{"compound": "CuNbS2", "space_group": "P6_3/mmc, #194", "method": "r²SCAN", "electron effective mass m* [m_0]": 0.34}
{"compound": "CoV2O6·2H2O", "space_group": "Pnma, #62", "method": "r²SCAN+U", "electron effective mass m* [m_0]": 8.50}
{"compound": "Rb2CdGeTe4", "space_group": "I-42m, #121", "system": "on the lattice of Cs2CdGeTe4", "method": "PBEsol", "electron effective mass m* [m_0]": 0.38}
{"compound": "TlAcS2", "space_group": "R-3m", "method": "r²SCAN+rVV10", "electron effective mass m* [m_0]": 0.94}
{"compound": "SnGe9Si2", "space_group": "P-4m2", "method": "r²SCAN", "remark": "doubtful", "electron effective mass m* [m_0]": 0.16}
{"compound": "CuAu2PS4", "space_group": "P1, #1", "method": "r²SCAN", "electron effective mass m* [m_0]": 0.41}
{"compound": "CoFeAlO4", "space_group": "P4_122, #91", "method": "r²SCAN+U", "electron effective mass m* [m_0]": 11.00}
{"compound": "CdO", "space_group": "P42/mnm", "method": "r²SCAN", "electron effective mass m* [m_0]": 0.09, "experiment": "CdO (Fm-3m): electron mass 0.3 m_e"}
{"compound": "C15H19NO3S", "space_group": "P-1", "method": "r²SCAN+rVV10", "electron effective mass m* [m_0]": 5.00}
{"compound": "SrCaB5O9Cl·H2O", "space_group": "P1", "method": "r²SCAN", "electron effective mass m* [m_0]": 0.56}
{"compound": "TiSnPtSe6", "space_group": "Cm", "method": "r²SCAN+rVV10", "remark": "doubtful", "electron effective mass m* [m_0]": 1.36}
{"compound": "double perovskite La2NiTiO6", "method": "r²SCAN+rVV10", "remark": "doubtful", "electron effective mass m* [m_0]": 1.28}